Computed values

Compound & Space group & Method & Result \\
\hline
Ni4Si4V3 & Immm, orthorhombic & r²SCAN & energy above hull 54 meV/atom; cohesive energy 5.20 eV/atom; states at Fermi level 0.38 per eV per atom; unenhanced Sommerfeld coefficient 9.9 mJ/(mol K²); density 6.08 g/cm³ \\
CeGeH2Os & Cmcm, orthorhombic & r²SCAN & energy above hull 28 meV/atom; cohesive energy 4.66 eV/atom; states at Fermi level 0.44 per eV per atom; unenhanced Sommerfeld coefficient 5.25 mJ/(mol K²); density 10.43 g/cm³; formation energy with spin-orbit coupling -0.521 eV/atom \\